Task: estimate the r2SCAN+U+rVV10 result for NaMnCl4 (P21/c).
Answer: unit cell volume 277.4 Å³ and number of atoms in the cell 12

Task: estimate the r2SCAN result for Y2O2(O2) (P21/c).
Answer: unit cell volume (12 atoms) 173.4 Å³

Task: estimate the PBE result for Sc2O3 (Pbcn).
Answer: unit cell volume 230.2 Å³ and number of atoms in the cell 20

Task: estimate the PET-OMat-S (machine-learned potential) result for RbVOBrCl3 (P1) (remark: doubtful: it relaxed to a cell whose proportions differ from the given one's by over 8%).
Answer: unit cell volume 222.0 Å³, number of formula units Z 1 and volume per atom 31.72 Å³

Task: estimate the PET-MAD-S 1.6 (machine-learned potential) result for rhombohedral La4Zn2Ga (R-3m).
Answer: unit cell volume (hexagonal axes) 613.4 Å³ and number of formula units Z 3

Q: What does PBEsol give for tetragonal MnCoPd2Fe8 (I4mm)?
A: The unit cell volume is 285.0 Å³ and the number of formula units Z is 2.

Q: What does PBE give for L12 PdAu3 (Pm-3m)?
A: The unit cell volume (Z = 1) is 69.07 Å³ and the volume per atom is 17.27 Å³.

Task: estimate the r2SCAN result for Hf2N (Fd-3m).
Answer: unit cell volume (Z = 16) 736.8 Å³

Q: What does MACE-MPA-0 (machine-learned potential) give for rhombohedral TiVC2 (R-3m)?
A: The unit cell volume (hexagonal axes, Z = 3) is 113.8 Å³.

Task: estimate the r2SCAN result for Cu3Pb (Pmmn).
Answer: unit cell volume 125.2 Å³ and number of atoms in the cell 8

Task: estimate the HSE06 result for YPt2Cu (P4/mmm).
Answer: unit cell volume (4 atoms) 66.83 Å³

Q: What does r2SCAN give for cubic ScMgCu4 (F-43m)?
A: The unit cell volume (Z = 4) is 343.2 Å³.

Q: What does PET-MAD-S 1.6 (machine-learned potential) give for hexagonal Laves phase ZrOs2?
A: The unit cell volume is 201.1 Å³ and the number of atoms in the cell is 12.

Q: What does r2SCAN give for rhombohedral Sc2SeS (R3m)?
A: The unit cell volume (hexagonal axes) is 228.5 Å³, the number of atoms in the cell is 12 and the volume per atom is 19.04 Å³.

Q: What does PBE give for monoclinic PtNi3SiGe3 (Pm)?
A: The unit cell volume (8 atoms) is 113.6 Å³ and the volume per atom is 14.20 Å³.

Task: estimate the vdW-DF-C09 result for SnWS4 (P-6m2).
Answer: unit cell volume 116.7 Å³, number of atoms in the cell 6 and volume per atom 19.44 Å³

Q: What does PET-MAD-S 1.6 (machine-learned potential) give for monoclinic CaC2N2S2 (C2/c)?
A: The unit cell volume (Z = 4) is 481.7 Å³ and the volume per atom is 17.20 Å³.

Q: What does r2SCAN0 give for tetragonal Cs2Hg6S7 (P4_2nm)?
A: The unit cell volume (30 atoms) is 830.7 Å³ and the volume per atom is 27.69 Å³.

Task: estimate the r2SCAN result for Rb3BaSrTaO6 (C2).
Answer: unit cell volume 437.3 Å³ and number of atoms in the cell 24

Q: What does r2SCAN+U give for tetragonal Sr2VO4 (I4/mmm)?
A: The unit cell volume is 370.2 Å³ and the number of atoms in the cell is 28.

Q: What does r2SCAN+U give for trigonal KPuTiO6 (P-31c)?
A: The unit cell volume (Z = 2) is 288.9 Å³.

Task: estimate the optB86b-vdW result for tetragonal LaFe2Si2 (I4/mmm).
Answer: unit cell volume (10 atoms) 160.6 Å³

Q: What does r2SCAN give for orthorhombic TiWTa2Ge4Si4 (C222)?
A: The unit cell volume is 360.7 Å³ and the number of formula units Z is 2.

Task: estimate the rVV10 result for tetragonal MnPd (P4/mmm) (remark: not the ground state; doubtful: it relaxed to a cell whose proportions differ from the given one's by over 8%).
Answer: unit cell volume (2 atoms) 30.82 Å³